First-principles data

With DFT-r2SCAN, we obtain for Al1 Y1 Zn2 in Cmcm, #63 an E above hull of 59 meV per atom, a crystal binding energy relative to isolated atoms of 3.07 eV per atom, a N(E$_{F}$) of 0.48 per eV per atom, a Sommerfeld constant without mass enhancement of 4.52 mJ/(mol K²) and a density of 5.31 g/cm^3.
With DFT-r2SCAN, we obtain for Al1 Sn1 Sr2 in P2$_{1}$/m, #11 an E above hull of 60 meV per atom, a crystal binding energy relative to isolated atoms of 3.16 eV per atom, a N(E$_{F}$) of 0.48 per eV per atom, a Sommerfeld constant without mass enhancement of 4.48 mJ/(mol K²), a density of 3.90 g/cm^3 and a ΔE$_{f}$ with SOC of -0.552 eV per atom.
With DFT-r2SCAN, we obtain for Ga2 Mg1 Ru4 Sc1 in P4/mmm, #123 an E above hull of 117 meV per atom, a crystal binding energy relative to isolated atoms of 4.85 eV per atom, a N(E$_{F}$) of 0.97 per eV per atom, a Sommerfeld constant without mass enhancement of 18.24 mJ/(mol K²) and a density of 8.79 g/cm^3.
Calculations on Ag1 In1 Y1 in P$\bar{6}$2m, #189 with DFT-r2SCAN yield an E above hull of 0.0 meV per atom, a crystal binding energy relative to isolated atoms of 3.64 eV per atom, a N(E$_{F}$) of 0.39 per eV per atom, a Sommerfeld constant without mass enhancement of 2.76 mJ/(mol K²) and a density of 7.45 g/cm^3.